Task: estimate the EAM (force field) result for FeNi2Pt(100) surface in I-4m2 (film 3.6 angstroms in thickness).
Answer: surface energy 2.39 J m⁻²

Q: What does PBEsol give for Al2BaGe2(103) surface in I4/mmm?
A: The surface energy is 0.62 J m⁻².

Q: What does r2SCAN+rVV10 give for Ga16Ni7Ti6(331) surface in Fm-3m (non-spin-polarized)?
A: The surface energy is 1.78 J m⁻².

Q: What does r2SCAN give for C2V5(20-1) surface in C2/c?
A: The surface energy is 3.00 J m⁻².